formula; space group; method; result
AuZnGaSe3; Cm, No. 8; DFT (r2SCAN); "unit cell volume 287.2 Å³; number of atoms in the cell 12"
ScZrFeGe2; C2/m; DFT (r2SCAN); "unit cell volume 336.3 Å³; number of formula units Z 4; volume per atom 16.82 Å³"
Mg2Ge2Sb3P; C2; MACE-MPA-0 (machine-learned potential); "unit cell volume 464.5 Å³; number of formula units Z 2"
Bi8Ir7SiO32; P1; r²SCANh; "unit cell volume 595.2 Å³; number of formula units Z 1"
SnSb2Te4; R-3m; rVV10; unit cell volume (hexagonal axes, Z = 3) 715.5 Å³
BaGeO3; P63mc; MACE-MPA-0 (machine-learned potential); unit cell volume (Z = 2) 149.5 Å³
Ti4AuAsC2; P-6m2, No. 187; DFT (LDA); "unit cell volume 103.2 Å³; number of atoms in the cell 8; volume per atom 12.90 Å³"
TiNiCu2; P4/nmm, No. 129; DFT (LDA); unit cell volume (Z = 2) 93.73 Å³
ZnIn2Se4; I-4; PBEsol+D3; unit cell volume (14 atoms) 354.7 Å³
ordered Cd0.5Hg0.5S; Pmn21, No. 31; DFT (PBEsol); "unit cell volume 200.8 Å³; number of atoms in the cell 8"
cadmoselite (CdSe); -; DFT (r2SCAN); unit cell volume (4 atoms) 115.7 Å³
NbWAl; I4mm, No. 107; r²SCAN+SOC; "unit cell volume 98.95 Å³; number of formula units Z 2; volume per atom 16.49 Å³"
ordered In0.5Al0.5P0.5As0.5; P3m1, No. 156; DFT (LDA); "unit cell volume (4 atoms) 94.25 Å³; volume per atom 23.56 Å³"
Sr2FeOsO6; I4/m; DFT (r2SCAN); "unit cell volume (Z = 2) 243.0 Å³; volume per atom 12.15 Å³"
Pt2NiCuAl6; Cm, No. 8; r²SCAN+rVV10; unit cell volume (Z = 2) 300.1 Å³
In4AlPSb4; I-4m2, No. 119; hybrid DFT (HSE06); "unit cell volume 636.5 Å³; number of formula units Z 2"
Zn2SeS; P3m1; DFT (r2SCAN); "unit cell volume 169.1 Å³; number of formula units Z 2; volume per atom 21.14 Å³"
Hf2InC MAX phase; -; hybrid DFT (HSE06); "unit cell volume 141.1 Å³; number of formula units Z 2"
K4Pt3O8; R-3m; DFT (r2SCAN); "unit cell volume (hexagonal axes) 617.0 Å³; number of formula units Z 3"
rhombohedral Bi2Se3; R-3m; SevenNet-l3i5+D3(BJ) (machine-learned potential); "unit cell volume (hexagonal axes) 423.9 Å³; number of formula units Z 3"
Cs2(OH)2·H2O; Pmm2, No. 25; r²SCAN+rVV10; "unit cell volume (Z = 1) 134.3 Å³; volume per atom 14.92 Å³"
BaCa2Zn4; Immm, No. 71; DFT (r2SCAN); unit cell volume (14 atoms) 381.8 Å³
LaPdSb2; P4/nmm, No. 129; DFT (PBEsol); "unit cell volume 198.7 Å³; number of formula units Z 2"
NaLaO2; Pmmn, No. 59; DFT (PBEsol); "unit cell volume 127.4 Å³; number of formula units Z 2; volume per atom 15.93 Å³"